DFT results

r2SCAN+rVV10 gives Ga1 I6 In2 La1 (R3, #146) an energy above hull of 103 meV/atom, a cohesive energy of 3.03 eV/atom, a density of 4.51 g/cm³ and a formation energy with spin-orbit coupling of -0.882 eV/atom.
r2SCAN+rVV10 predicts that Cl8 H2 I1 K1 (P1̄, #2) has an energy above hull of 26 meV/atom, a cohesive energy of 2.21 eV/atom, a density of 2.40 g/cm³ and a formation energy with spin-orbit coupling of -0.742 eV/atom.